Calculations on SmBS3 (Pna21) with r²SCAN yield a band center of the strongest IR absorption of 809 cm-1, an integrated molar absorption coefficient of the strongest IR band of 558 km/mol, a sum of IR intensities of 2620 km/mol and a maximum polar-mode LO frequency ωLO of 897 cm-1.
Calculations on zinc-blende GaP (F-43m) with the study of doping limits (r2SCAN, against HSE06's band edges) yield a Fermi-level limit for hole doping, measured upward from the top of the valence band of -0.82 eV and an E_CBM − E_pin for n-type doping of -0.144 eV.
Calculations on a random mixed crystal of Nb0.5Mn0.5B2 (P6/mmm, #191) with r²SCAN yield an average sphere-integrated spin moment magnitude per Mn atom of 3.28 Bohr magnetons.
With r²SCAN, we obtain for ScUS3 (Cmcm, #63) (T/K = 300) a lattice thermal conductivity along the a axis within a single 100 nm grain of 4.4 W m⁻¹ K⁻¹, a b-axis lattice thermal conductivity of a single 100 nm grain of 1.4 W m⁻¹ K⁻¹ and a lattice contribution to the thermal conductivity along c within one grain of size 100 nm of 3.0 W m⁻¹ K⁻¹.
Calculations on electrons in LiBaZr2F11 (I4/m) with HSE06+SOC (remark: The electrons are so heavy that they may hop rather than move in bands, which the calculation assumes) yield a thermopower S with 1e+18 carriers/cm³ at 600 K of -834 uV/K, a thermopower S with 1e+19 carriers/cm³ at 600 K of -635 uV/K, a thermopower S with 1e+20 carriers/cm³ at 600 K of -437 uV/K and a thermopower S with 1e+21 carriers/cm³ at 600 K of -236 uV/K.
With r²SCAN, we obtain for Y3PdPt2In2Sn (Amm2, #38) a shear modulus G of 45.8 GPa, a Young's modulus E of 120 GPa, a transverse contraction ratio of 0.31, a mass per unit volume of 9.50 g/cm^3, a B of 108 GPa and an elastic anisotropy (universal index) of 0.92.
With r²SCAN, we obtain for Mg3MoO6 (R3) a percentage change in lattice constant a for a volume change of 1% of 0.30 and a relative change in cell parameter c (%) for a relative volume change of 1% of 0.39.
Calculations on Li3SmBi2 (P-3m1, #164) with r²SCAN yield a calculated E_gap of 0.0 eV.